Computed values

Bi2HgBr4 (C2/m); r2SCAN+D4; volume of the unit cell: 466.2 Å³; number of formula units Z: 2
CaMg2Hg2 (I4/mmm); r2SCAN+rVV10; volume of the unit cell: 243.4 Å³; number of formula units Z: 2
Be₃Zr₂ScSi₃ (P6̄2m); r2SCAN; volume of the unit cell (9 atoms): 132.2 Å³
CdLi₂SiS₄ (I4̄2m); PBEsol; volume of the unit cell (Z = 2): 322.2 Å³
Sn₃As₂Se₆ (P3̄); r2SCAN+rVV10; volume of the unit cell (Z = 1): 305.7 Å³
calcium dibromide (Fm3̄m); r2SCAN; volume of the unit cell: 363.3 Å³; number of atoms in the cell: 12; volume per atom: 30.27 Å³
Al₂Y₂Ge₃ (C2/m); r2SCAN; volume of the unit cell (28 atoms): 596.4 Å³
V₂AgCuO₆ (Immm); PBEsol; volume of the unit cell (Z = 4): 387.7 Å³
Cu2ZrTe3 (C2/m); r2SCAN+D3(BJ); volume of the unit cell: 592.2 Å³; number of atoms in the cell: 24
WC2 (P6222); PBEsol; volume of the unit cell: 78.39 Å³; number of atoms in the cell: 9
defect chalcopyrite Al₂HgSe₄; PBE; volume of the unit cell (Z = 2): 377.4 Å³
Sn₃Ni₄ (Pm); r2SCAN; volume of the unit cell: 869.7 Å³; number of formula units Z: 8; volume per atom: 15.53 Å³